Calculated properties

trigonal HgGaSe (P3m1) by DFT (r2SCAN) => magnetic moment 0.00 μB/formula unit
monoclinic NaYIn₂Br₆ (P2₁/c) by DFT (PBE) => total magnetic moment 0.00 μB/formula unit
monoclinic Mg₂MnCrTe₄ (C2) by r²SCAN+rVV10 (remark: the magnetic order is undecided) => net moment per formula unit 1.00 μB
trigonal MgTiO (P3m1) by r²SCAN+rVV10 => total spin moment 0.00 μB per formula unit
Y2MoO6 (C2/c) by r²SCAN+U => total spin moment 0.00 μB/formula unit
orthorhombic Mg₂Zr₆N₉ (Cmcm) by DFT (r2SCAN) => total magnetic moment per formula unit 0.00 μB
hexagonal Li₂TlMgSbSe₄ (P6₃mc) by r²SCAN+rVV10 => net moment 0.00 μB per formula unit
Li2LaScCd2Sb2As2 (P-3m1) by DFT (PBEsol) => net magnetic moment 0.00 μB/formula unit
triclinic PtKrF₆ (P1̄) by DFT (r2SCAN) => magnetic moment per formula unit 0.00 μB
monoclinic Ca₂WO₅ (C2/c) by DFT (r2SCAN) => net magnetic moment per formula unit 0.00 μB
hexagonal Mg₂Pt₃O₈ (P6₃mc) by DFT (r2SCAN) => magnetic moment per formula unit 0.00 μB
orthorhombic Ag₄As₂O₅ (Pnna) by hybrid DFT (HSE06) => total spin moment 0.00 μB per formula unit
trigonal ruthenium(III) iodide (P3̄1m) by r²SCAN+D3(BJ) (remark: another spin order may be lower) => net magnetic moment 0.99 μB per formula unit
huntite (CaMg₃(CO₃)₄) by r²SCAN+rVV10 => magnetic moment 0.00 μB/formula unit
triclinic Ba₃TiTa₂O₉ (P1̄) by r²SCAN+U => total spin moment 0.00 μB/formula unit
orthorhombic WMnB (Pnma) by DFT (r2SCAN) => net moment 1.91 μB/formula unit